Task: estimate the r2SCAN+D3(BJ) result for ordered HfS1.25Te0.75 in P3m1, #156.
Answer: cell volume V (12 atoms) 304.2 Å³

Task: estimate the PBEsol result for CoTaNbSb3 in I212121, #24.
Answer: cell volume V 456.3 Å³ and number of formula units Z 4

Q: What does r2SCAN give for Ba2InO3F in P4/nmm, #129?
A: The cell volume V (Z = 2) is 243.0 Å³.

Task: estimate the PBEsol result for fluorite-type platinum dialuminide.
Answer: cell volume V 204.7 Å³ and number of formula units Z 4

Task: estimate the PBEsol result for TiTaAl2 in Pmmm, #47.
Answer: cell volume V (Z = 1) 64.17 Å³ and volume per atom 16.04 Å³

Task: estimate the rev-vdW-DF2 result for Bi2AsTe2SI3 in P3m1.
Answer: cell volume V (Z = 1) 308.0 Å³ and volume per atom 34.22 Å³

Q: What does PET-MAD-S 1.6+D3(BJ) (machine-learned potential) give for K2SiF6 (potassium fluorosilicate) in Fm-3m, #225?
A: The cell volume V (36 atoms) is 507.3 Å³ and the volume per atom is 14.09 Å³.

Q: What does r2SCAN+rVV10 give for Pb2SnSTe2 in P3m1, #156?
A: The cell volume V is 183.3 Å³, the number of atoms in the cell is 6 and the volume per atom is 30.56 Å³.

Task: estimate the PBEsol result for PbHf2SiO8 in Pm, #6.
Answer: cell volume V (Z = 1) 139.2 Å³

Task: estimate the PBE+D3(BJ) result for InGa3Se4 in Pm.
Answer: cell volume V 204.5 Å³, number of formula units Z 1 and volume per atom 25.56 Å³

Q: What does optB88-vdW give for Ge4TeSe3 in R3m?
A: The cell volume V (hexagonal axes) is 606.5 Å³ and the number of formula units Z is 3.

Task: estimate the RPBE result for Mn3Ta2O8 in I41/a, #88.
Answer: cell volume V 1334 Å³ and number of formula units Z 8

Task: estimate the r2SCAN+U result for Cu4Pt3O8 in R-3m, #166.
Answer: cell volume V (hexagonal axes) 562.0 Å³, number of formula units Z 3 and volume per atom 12.49 Å³

Task: estimate the r2SCAN result for LaB3N in I4/mmm, #139.
Answer: cell volume V (20 atoms) 239.0 Å³

Task: estimate the PBE result for HgNiMnO4 in Imma, #74.
Answer: cell volume V (Z = 4) 329.8 Å³

Task: estimate the HSE06 result for Lu3GaC in Pm-3m, #221.
Answer: cell volume V 105.2 Å³ and number of atoms in the cell 5

Task: estimate the PBE+D3(BJ) result for ordered WSe1.75Te0.25 in P3m1, #156.
Answer: cell volume V (12 atoms) 244.5 Å³

Task: estimate the r2SCAN result for Ga3Se2S2 in C2/m, #12.
Answer: cell volume V 277.3 Å³, number of atoms in the cell 14 and volume per atom 19.81 Å³

Q: What does LDA give for In3GaTe4 in Cmcm, #63?
A: The cell volume V is 938.8 Å³ and the number of formula units Z is 4.

Q: What does r2SCAN give for Ti2NbVSi4 in Pmmm, #47?
A: The cell volume V is 115.0 Å³ and the number of formula units Z is 1.

Task: estimate the PET-OMat-S (machine-learned potential) result for Au2MgGeS4 in Pmn21, #31.
Answer: cell volume V 386.3 Å³ and number of atoms in the cell 16

Q: What does HSE06 give for spinel titanium disulfide?
A: The cell volume V (Z = 16) is 942.5 Å³ and the volume per atom is 19.63 Å³.

Q: What does PBEsol give for ordered Mo0.5W0.5SiO4 in Immm, #71?
A: The cell volume V (24 atoms) is 224.5 Å³.

Task: estimate the MS-B86bl result for Pb4HgS3Se2 in R3m, #160.
Answer: cell volume V (hexagonal axes, Z = 3) 811.8 Å³

Q: What does PBE+D3(BJ) give for AuBiAsI in R3m, #160?
A: The cell volume V (hexagonal axes, Z = 3) is 402.2 Å³.

Task: estimate the RPBE result for chalcopyrite copper indium diselenide in I-42d, #122.
Answer: cell volume V (Z = 4) 439.4 Å³

Q: What does r2SCAN give for CsHf4Zr2N7 in R-3m, #166?
A: The cell volume V (hexagonal axes, Z = 3) is 557.8 Å³.

Task: estimate the r2SCAN+rVV10 result for Pb2SbBr in R-3m, #166.
Answer: cell volume V (hexagonal axes) 396.6 Å³ and number of formula units Z 3

Q: What does HSE06 give for Cd2BeSSe2 in P3m1, #156?
A: The cell volume V (Z = 1) is 142.1 Å³ and the volume per atom is 23.68 Å³.

Task: estimate the r2SCAN result for Sr3TiGe2O9 in P-3m1, #164.
Answer: cell volume V 169.3 Å³ and number of formula units Z 1

Q: What does PBEsol give for Mg5Rh6Sn in Cmmm, #65?
A: The cell volume V (24 atoms) is 357.0 Å³ and the volume per atom is 14.87 Å³.

Task: estimate the SevenNet-0 (machine-learned potential) result for LaRhH6 in R-3m.
Answer: cell volume V (hexagonal axes) 237.2 Å³ and number of formula units Z 3